Formula & Space group & Case & Method & Remark & Enthalpy of formation [eV atom⁻¹] \\
\hline
In₂Sb₂Te₃SSe₂ & Pm & - & rSCAN & doubtful: it includes the strain energy of another functional's geometry & -0.2 \\
CoAl₁₋ₓGaₓ (x = 0.767) & Pm3̄m & random solid solution & r²SCAN & - & -0.3 \\
La4Sn2Bi & I-42d & - & r²SCAN & - & -1.0 \\
HfTaSi₂C₄ & P3m1 & - & HSE & - & -0.1 \\
Mn₂V₂O₇ & P2₁/c & - & r²SCAN+U & - & -2.3 \\
CH₆MnN₁₀ & P2₁/c & - & r²SCAN+rVV10 & - & 0.0 \\
Ti₃Cu₂ & I4/mmm & - & r²SCAN & - & -0.1 \\
ZnRh2In & Fm-3m & - & MS-PBEl & doubtful: it includes the strain energy of another functional's geometry & -0.4 \\
Ta₄V₃WSi₁₆ & P222 & - & r²SCAN & - & -0.4 \\
Zr₂RuGe & P2₁/m & - & r²SCAN & - & -0.7 \\
Co₂Ni & Pnma & - & r²SCAN & - & 0.0 \\
GaAlB₂O₆ & P2₁/c & - & r²SCAN & - & -2.6 \\
LaPd₄As₃ & P4/mmm & - & r²SCAN & - & -0.7 \\
MgGaIrO5 & P-1 & - & r²SCAN & - & -1.7 \\
AgAu₃V₄O₁₆ & P1̄ & - & r²SCAN & - & -1.5 \\
Ti₅Nb & Amm2 & - & r²SCAN & - & 0.1 \\
SrRuO₃ & Cm & - & r²SCAN & - & -2.0 \\
Mg₂Zn₃CdS₂Se₄ & P1 & - & PET-OMat-S+D3(BJ) (machine-learned potential) & - & -0.9 \\
Fe₁₁B₃ & Fm3̄m & - & r²SCAN & - & -0.1 \\
CeOsSi & P4/nmm & - & r²SCAN & - & -0.7 \\
Rb₂CuNiCl₆ & P3̄m1 & - & DFT-LDA & doubtful: it includes the strain energy of another functional's geometry & -1.3 \\
AuGaSe₂ & R3̄m & - & DFT-LDA & - & -0.2 \\
Mg₂AlO₂N & I4/mmm & - & r²SCAN & - & -2.4 \\
Mg₃RhAg₂ & P4/mmm & - & r²SCAN & - & -0.3 \\
BaCo₂Ge₂ & I4/mmm & - & GGA-PBEsol & - & -0.4 \\
Rb₂ZrI₃Br₃ & R3̄m & 2 + 2 superlattice & r²SCAN & - & -1.8 \\
Fr₂NaInBr₆ & Fm3̄m & - & r²SCAN+rVV10 & - & -1.6 \\
CaLaAuZn & F4̄3m & - & r²SCAN & - & -0.6 \\
W₅P₄ & I4/m & - & r²SCAN & - & -0.3 \\
ZnGa₇Al₄ & P1̄ & - & r²SCAN & - & 0.1 \\
Mg₃ZnSe₃Te & Pm & - & GGA-PBEsol & - & -1.0 \\
Mg₂Rh₃Ga₅ & C2/c & - & r²SCAN & - & -0.5 \\